First-principles data

| Formula | Space group | Method | Result |
|---|---|---|---|
| KSrCl3 | P3m1 | hybrid DFT (HSE06) | volume of the unit cell 156.5 Å³; number of atoms in the cell 5; volume per atom 31.30 Å³ |
| Sc₂YAl₂N₅ | R3m | r2SCAN0 | volume of the unit cell (hexagonal axes) 318.9 Å³; number of atoms in the cell 30 |
| CoNiSi4 | R-3m | MACE-MPA-0 (machine-learned potential) | volume of the unit cell (hexagonal axes) 474.7 Å³; number of formula units Z 6 |
| Ge₂SiN₄ | I-42d | DFT (r2SCAN) | volume of the unit cell (28 atoms) 299.2 Å³ |